Y2MgPt4Ga3 [P-4m2]
functional: DFT (r2SCAN)
imaginary part of the interband dielectric function at 3 eV: 7.8
imaginary part of the interband dielectric function at 5 eV: 6.8

OsNiBa2O6 [Fm-3m, No. 225]
functional: r2SCAN+U
imaginary part of the interband dielectric function at 0.5 eV: 1.3
imaginary part of the interband dielectric function at 0.75 eV: 0.08
imaginary part of the interband dielectric function at 1 eV: 0.00
imaginary part of the interband dielectric function at 1.25 eV: 0.00
imaginary part of the interband dielectric function at 1.5 eV: 0.04
imaginary part of the interband dielectric function at 2 eV: 0.46

Ga2RhY2 [C2/m, No. 12]
functional: DFT (r2SCAN)
imaginary part of the interband dielectric function at 0.5 eV: 49
imaginary part of the interband dielectric function at 0.75 eV: 44
imaginary part of the interband dielectric function at 1 eV: 35
imaginary part of the interband dielectric function at 1.25 eV: 30
imaginary part of the interband dielectric function at 1.5 eV: 21
imaginary part of the interband dielectric function at 2 eV: 16

Pa6C5H [C2/m]
functional: DFT (r2SCAN)
imaginary part of the interband dielectric function at 3 eV: 14
imaginary part of the interband dielectric function at 5 eV: 12

Al12Zn3Ge [P4/mmm, No. 123]
functional: DFT (r2SCAN)
imaginary part of the interband dielectric function at 3 eV: 7.9
imaginary part of the interband dielectric function at 5 eV: 1.5

Ga2Ta4CN [P-3m1, No. 164]
functional: DFT (r2SCAN)
imaginary part of the interband dielectric function at 0.5 eV: 34
imaginary part of the interband dielectric function at 0.75 eV: 30
imaginary part of the interband dielectric function at 1 eV: 26
imaginary part of the interband dielectric function at 1.25 eV: 25
imaginary part of the interband dielectric function at 1.5 eV: 22
imaginary part of the interband dielectric function at 2 eV: 24

PdMgEu [Pnma, No. 62]
functional: DFT (r2SCAN)
imaginary part of the interband dielectric function at 3 eV: 8.2
imaginary part of the interband dielectric function at 5 eV: 3.6

In3Ti10Sb3 [P-62m, No. 189]
functional: DFT (r2SCAN)
imaginary part of the interband dielectric function at 3 eV: 11
imaginary part of the interband dielectric function at 5 eV: 11

Sn4ZnCu3Ca2 [P-4m2, No. 115]
functional: DFT (r2SCAN)
imaginary part of the interband dielectric function at 3 eV: 16
imaginary part of the interband dielectric function at 5 eV: 5.7

PtY4AsTe2 [P2/m, No. 10]
functional: r2SCAN+rVV10
imaginary part of the interband dielectric function at 0.5 eV: 37
imaginary part of the interband dielectric function at 0.75 eV: 21
imaginary part of the interband dielectric function at 1 eV: 7.9
imaginary part of the interband dielectric function at 1.25 eV: 4.9
imaginary part of the interband dielectric function at 1.5 eV: 4.0
imaginary part of the interband dielectric function at 2 eV: 3.3

Au4CaBa3 [P4/mmm, No. 123]
functional: DFT (r2SCAN)
imaginary part of the interband dielectric function at 0.5 eV: 38
imaginary part of the interband dielectric function at 0.75 eV: 19
imaginary part of the interband dielectric function at 1 eV: 8.8
imaginary part of the interband dielectric function at 1.25 eV: 6.1
imaginary part of the interband dielectric function at 1.5 eV: 6.2
imaginary part of the interband dielectric function at 2 eV: 4.8

Ni8Si2P [C2/m, No. 12]
functional: DFT (r2SCAN)
imaginary part of the interband dielectric function at 0.5 eV: 47
imaginary part of the interband dielectric function at 0.75 eV: 39
imaginary part of the interband dielectric function at 1 eV: 35
imaginary part of the interband dielectric function at 1.25 eV: 35
imaginary part of the interband dielectric function at 1.5 eV: 26
imaginary part of the interband dielectric function at 2 eV: 18

NbTi2Ge6 [C222, No. 21]
functional: DFT (r2SCAN)
imaginary part of the interband dielectric function at 3 eV: 20
imaginary part of the interband dielectric function at 5 eV: 17

Ga2Ag3Ca [P6/mmm, No. 191]
functional: DFT (r2SCAN)
imaginary part of the interband dielectric function at 3 eV: 4.9
imaginary part of the interband dielectric function at 5 eV: 4.9

Al8Ga2Pd3 [Cmmm, No. 65]
functional: DFT (r2SCAN)
imaginary part of the interband dielectric function at 0.5 eV: 68
imaginary part of the interband dielectric function at 0.75 eV: 52
imaginary part of the interband dielectric function at 1 eV: 41
imaginary part of the interband dielectric function at 1.25 eV: 35
imaginary part of the interband dielectric function at 1.5 eV: 28
imaginary part of the interband dielectric function at 2 eV: 36

V3ZrB4 [Pmm2, No. 25]
functional: DFT (r2SCAN)
imaginary part of the interband dielectric function at 0.5 eV: 50
imaginary part of the interband dielectric function at 0.75 eV: 43
imaginary part of the interband dielectric function at 1 eV: 42
imaginary part of the interband dielectric function at 1.25 eV: 34
imaginary part of the interband dielectric function at 1.5 eV: 25
imaginary part of the interband dielectric function at 2 eV: 20

Ru3MgSi2 [P4/mmm, No. 123]
functional: DFT (r2SCAN)
imaginary part of the interband dielectric function at 3 eV: 14
imaginary part of the interband dielectric function at 5 eV: 5.6

In9Ag2Ca3 [Immm, No. 71]
functional: DFT (r2SCAN)
imaginary part of the interband dielectric function at 0.5 eV: 58
imaginary part of the interband dielectric function at 0.75 eV: 45
imaginary part of the interband dielectric function at 1 eV: 39
imaginary part of the interband dielectric function at 1.25 eV: 50
imaginary part of the interband dielectric function at 1.5 eV: 44
imaginary part of the interband dielectric function at 2 eV: 28

SnInSb2 [R-3m, No. 166]
functional: r2SCAN+rVV10
imaginary part of the interband dielectric function at 3 eV: 8.6
imaginary part of the interband dielectric function at 5 eV: 4.2

Be2PdZr2 [P4/mbm, No. 127]
functional: DFT (r2SCAN)
imaginary part of the interband dielectric function at 0.5 eV: 42
imaginary part of the interband dielectric function at 0.75 eV: 52
imaginary part of the interband dielectric function at 1 eV: 39
imaginary part of the interband dielectric function at 1.25 eV: 23
imaginary part of the interband dielectric function at 1.5 eV: 24
imaginary part of the interband dielectric function at 2 eV: 24

PdPt5P [P4/mmm]
functional: DFT (r2SCAN)
imaginary part of the interband dielectric function at 3 eV: 13
imaginary part of the interband dielectric function at 5 eV: 6.4

Sr3In8Ge3 [Immm]
functional: DFT (r2SCAN)
imaginary part of the interband dielectric function at 0.5 eV: 96
imaginary part of the interband dielectric function at 0.75 eV: 69
imaginary part of the interband dielectric function at 1 eV: 49
imaginary part of the interband dielectric function at 1.25 eV: 41
imaginary part of the interband dielectric function at 1.5 eV: 33
imaginary part of the interband dielectric function at 2 eV: 26

YOs4P12 [Im-3]
functional: DFT (r2SCAN)
imaginary part of the interband dielectric function at 0.5 eV: 19
imaginary part of the interband dielectric function at 0.75 eV: 9.7
imaginary part of the interband dielectric function at 1 eV: 4.8
imaginary part of the interband dielectric function at 1.25 eV: 4.5
imaginary part of the interband dielectric function at 1.5 eV: 4.9
imaginary part of the interband dielectric function at 2 eV: 14

Pt3Bi2S2 [C2/m]
functional: DFT (r2SCAN)
imaginary part of the interband dielectric function at 0.5 eV: 33
imaginary part of the interband dielectric function at 0.75 eV: 30
imaginary part of the interband dielectric function at 1 eV: 24
imaginary part of the interband dielectric function at 1.25 eV: 21
imaginary part of the interband dielectric function at 1.5 eV: 23
imaginary part of the interband dielectric function at 2 eV: 18